DFT results

When trigonal Al$_2$N$_3$Sc (P3m1, #156) is calculated with DFT (PBEsol), the unit cell volume is 139.8 Å³ and the number of atoms in the cell is 12.